Calculated properties

Q: What does r²SCAN give for KAgH2F4 (space group I422)?
A: The unit cell volume is 192.7 Å³, the number of atoms in the cell is 16 and the volume per atom is 12.04 Å³.

Q: What does SevenNet-l3i5 (machine-learned potential) give for Sr2HfTiO6 (space group I4/m)?
A: The unit cell volume is 261.6 Å³, the number of formula units Z is 2 and the volume per atom is 13.08 Å³.

Q: What does r²SCAN give for scheelite-type ZrGeO4?
A: The unit cell volume (24 atoms) is 251.5 Å³.

Task: estimate the r²SCAN result for K3Be2ZnSb3 (space group P-6m2).
Answer: unit cell volume 262.2 Å³ and number of formula units Z 1

Task: estimate the r²SCAN result for NaGaSSe (space group I212121).
Answer: unit cell volume (16 atoms) 391.4 Å³

Q: What does HSE give for Pd6BiTe2 (space group I4mm)?
A: The unit cell volume (Z = 2) is 352.2 Å³.

Task: estimate the r2SCAN+SOC result for TaPdZn2 (space group P4/mmm).
Answer: unit cell volume 59.36 Å³ and number of atoms in the cell 4

Q: What does GGA-PBEsol give for IrPd (space group I41/amd)?
A: The unit cell volume is 113.4 Å³ and the number of atoms in the cell is 8.

Q: What does r²SCAN give for Ge4S5O3 (space group P1)?
A: The unit cell volume is 250.5 Å³ and the number of formula units Z is 1.

Task: estimate the Stillinger-Weber (force field) result for CdHgZn2Se4 (space group I-4).
Answer: unit cell volume 403.5 Å³ and number of formula units Z 2

Q: What does HSE give for Au3NbS3Te (space group R3m)?
A: The unit cell volume (hexagonal axes, 24 atoms) is 653.7 Å³ and the volume per atom is 27.24 Å³.

Q: What does HSE give for MgHg4Zn3Te8 (space group P3m1)?
A: The unit cell volume is 523.6 Å³ and the number of formula units Z is 1.

Task: estimate the mBEEF result for In3Al2P3Sb2 (space group Imm2).
Answer: unit cell volume 536.9 Å³ and number of formula units Z 2

Q: What does PET-OMAD-S (machine-learned potential) give for Zn5S3SeTe (space group C2221)?
A: The unit cell volume is 857.1 Å³ and the number of atoms in the cell is 40.

Task: estimate the GGA-PBEsol result for WS3 (space group Pm-3m).
Answer: unit cell volume (Z = 1) 99.72 Å³

Task: estimate the MS2 result for LuRu2Ga2B (space group P4/mmm).
Answer: unit cell volume 90.64 Å³ and number of atoms in the cell 6